Simulation summary

Sn2Sb2Te4S (P-3m1) was studied in HSE06+D3, where its total magnetic moment per formula unit equals 0.00 μB.
Within DFT (PBE), MnAu (Pm-3m, cubic) (remark: not the ground state) is found to have a magnetic moment of 4.12 μB/formula unit.
FePt2Ni (Pmmm, orthorhombic) was studied in DFT (PBE), where its magnetic moment equals 4.24 μB per formula unit.
Within DFT (r2SCAN), Ho3NiGe2 (Pnma, orthorhombic) (remark: 4f moments left out) is found to have a total magnetic moment of 0.81 μB per formula unit.
HfNi3H (Pm-3m, cubic) was studied in DFT (r2SCAN) (remark: the magnetic order is undecided), where its net magnetic moment equals 0.62 μB per formula unit.
MnHg (Pnma, orthorhombic) was studied in DFT (r2SCAN), where its net moment per formula unit equals 0.00 μB.
Within DFT (r2SCAN), ZnNiF4 (P21/c, monoclinic) is found to have a net moment per formula unit of 0.00 μB.
TiTaTe4 (P2/c, monoclinic) was studied in r2SCAN+rVV10, where its magnetic moment equals 0.00 μB/formula unit.
Within r2SCAN+rVV10, Y6C2N (C2/m, monoclinic) is found to have a total magnetic moment of 0.96 μB/formula unit.
Within DFT (r2SCAN), Ta2Ga2N (P63/mmc) is found to have a magnetic moment per formula unit of 0.00 μB.
Within DFT (r2SCAN), Cr3Ni3C (Fd-3m, cubic) is found to have a magnetic moment of 0.00 μB/formula unit.
Within hybrid DFT (HSE06), Co3Fe (Pmmn, orthorhombic) (remark: another spin order may be lower) is found to have a magnetic moment per formula unit of 8.66 μB.